Simulation summary

Formula & Symmetry & Theory & Result \\
\hline
rhombohedral MgScS₂ & R3̄m, no. 166 & r2SCAN meta-GGA & interband ε2 (0.5 eV) 3.8; interband ε2 (0.75 eV) 1.8; interband ε2 (1 eV) 1.2; interband ε2 (1.25 eV) 1.2; interband ε2 (1.5 eV) 1.2; interband ε2 (2 eV) 0.97 \\
hexagonal CaMgZn & P6̄2m, no. 189 & r2SCAN meta-GGA & interband ε2 (3 eV) 4.8; interband ε2 (5 eV) 3.0 \\
tetragonal RhGeO₄ & I4₁md, no. 109 & r2SCAN meta-GGA & interband ε2 (0.5 eV) 13; interband ε2 (0.75 eV) 13; interband ε2 (1 eV) 8.8; interband ε2 (1.25 eV) 5.2; interband ε2 (1.5 eV) 2.4; interband ε2 (2 eV) 2.5 \\
orthorhombic Sc₂NiPtGa₄ & Amm2, no. 38 & r2SCAN meta-GGA & interband ε2 (3 eV) 13; interband ε2 (5 eV) 9.5 \\
orthorhombic Nb₂Ni₃Ru₃ & Pmmm, no. 47 & r2SCAN meta-GGA & interband ε2 (0.5 eV) 79; interband ε2 (0.75 eV) 50; interband ε2 (1 eV) 43; interband ε2 (1.25 eV) 48; interband ε2 (1.5 eV) 54; interband ε2 (2 eV) 45 \\
tetragonal Ca₂Pt₄Zn₃Al & P4̄m2, no. 115 & r2SCAN meta-GGA & interband ε2 (3 eV) 8.3; interband ε2 (5 eV) 4.6 \\
rhombohedral Sc₂SeBr₂ & R3̄m, no. 166 & r2SCAN+rVV10 & interband ε2 (0.5 eV) 8.4; interband ε2 (0.75 eV) 1.6; interband ε2 (1 eV) 0.75; interband ε2 (1.25 eV) 6.1; interband ε2 (1.5 eV) 8.8; interband ε2 (2 eV) 8.0 \\
tetragonal Sr₂Pd₄ZnGe₃ & P4̄m2, no. 115 & r2SCAN meta-GGA & interband ε2 (3 eV) 5.6; interband ε2 (5 eV) 5.3 \\
Sc3Ni4Sn2Si2 & Immm & r2SCAN meta-GGA & interband ε2 (0.5 eV) 36; interband ε2 (0.75 eV) 19; interband ε2 (1 eV) 23; interband ε2 (1.25 eV) 22; interband ε2 (1.5 eV) 22; interband ε2 (2 eV) 20 \\
MgAg2Cd & Fm-3m & r2SCAN meta-GGA & interband ε2 (3 eV) 8.3; interband ε2 (5 eV) 2.3 \\
tetragonal Nb₂WGa₂ & P4/mbm, no. 127 & r2SCAN meta-GGA & interband ε2 (3 eV) 18; interband ε2 (5 eV) 10 \\
Ba3LaTe4 & Cmmm & r2SCAN+rVV10 & interband ε2 (3 eV) 3.7; interband ε2 (5 eV) 7.9 \\
Nb2NiSe2S4 & C2/m & r2SCAN+rVV10 & interband ε2 (0.5 eV) 7.6; interband ε2 (0.75 eV) 7.4; interband ε2 (1 eV) 4.6; interband ε2 (1.25 eV) 6.7; interband ε2 (1.5 eV) 6.2; interband ε2 (2 eV) 9.5 \\
tetragonal ScCu₂ & I4/mmm, no. 139 & r2SCAN meta-GGA & interband ε2 (3 eV) 11; interband ε2 (5 eV) 10 \\
tetragonal CrNi₅Pd₂ & I4/mmm, no. 139 & r2SCAN meta-GGA & interband ε2 (3 eV) 13; interband ε2 (5 eV) 5.4 \\
tetragonal TiNi₁₂Ge₃ & P4/mmm, no. 123 & r2SCAN meta-GGA & interband ε2 (3 eV) 13; interband ε2 (5 eV) 8.8 \\